Calculated properties

Au6As2O6SeS in R3 by DFT (PBEsol) (remark: doubtful) → m_e* 0.76 m₀
cubic Laves phase Al2Y by MS2 → volume 20.1 Å³ per atom